Calculated properties

According to r²SCAN+rVV10, BaSrAs (P3m1) has an energy above the convex hull of 104 meV per atom, a cohesive energy per atom of 3.46 eV/atom and a volumetric mass density of 3.42 g/cc. At the r2SCAN meta-GGA level, LiOsO2F2 (P21/c) shows an energy above the convex hull of 9 meV per atom, a cohesive energy per atom of 4.85 eV/atom, a volumetric mass density of 6.90 g/cc and a DFT+SOC formation energy of -1.999 eV/atom. At the r²SCAN+rVV10 level, C$_{18}$H$_{16}$O$_4$ (P2$_1$, monoclinic) shows an energy above the convex hull of 195 meV per atom, a cohesive energy per atom of 5.15 eV/atom and a volumetric mass density of 1.42 g/cc. According to r²SCAN+U, MgMo2O2(PO4)2 (P1) has an energy above the convex hull of 106 meV per atom and a volumetric mass density of 3.94 g/cc. According to r²SCAN+U, Cs2AcNp2O7 (P21) has an energy above the convex hull of 27 meV per atom and a volumetric mass density of 7.75 g/cc. At the r2SCAN meta-GGA level, IrCdF$_6$ (R$\bar{3}$, rhombohedral) shows an energy above the convex hull of 0.0 meV per atom, a cohesive energy per atom of 3.66 eV/atom, a volumetric mass density of 6.22 g/cc and a DFT+SOC formation energy of -2.006 eV/atom. At the r²SCAN+rVV10 level, BaAg2SiTeSe3 (Cm) shows an energy above the convex hull of 46 meV per atom, a cohesive energy per atom of 3.83 eV/atom, a volumetric mass density of 5.71 g/cc and a DFT+SOC formation energy of -0.827 eV/atom. According to r²SCAN+U+rVV10, C$_{14}$H$_{26}$MnO$_{20}$S$_2$ (P$\bar{1}$, triclinic) has an energy above the convex hull of 102 meV per atom and a volumetric mass density of 1.82 g/cc. At the r²SCAN+U level, Na2CoH2F8 (C2/m) shows an energy above the convex hull of 0.0 meV per atom and a volumetric mass density of 3.13 g/cc. According to r²SCAN+rVV10, NaPuBr₄ (C2/m) has an energy above the convex hull of 44 meV per atom, a cohesive energy per atom of 3.64 eV/atom, a volumetric mass density of 4.94 g/cc and a DFT+SOC formation energy of -1.826 eV/atom. According to r²SCAN+rVV10, C$_{12}$H$_{12}$BF$_2$N$_3$O (P$\bar{1}$, triclinic) has an energy above the convex hull of 168 meV per atom, a cohesive energy per atom of 5.14 eV/atom and a volumetric mass density of 1.56 g/cc. According to r2SCAN meta-GGA, potassium hexafluoroantimonate (KSbF$_6$) (Ia$\bar{3}$, cubic) has an energy above the convex hull of 0.0 meV per atom, a cohesive energy per atom of 3.86 eV/atom, a volumetric mass density of 3.49 g/cc and a DFT+SOC formation energy of -2.770 eV/atom. Experimentally, it has a density of 3.457 g/cm³ (cubic).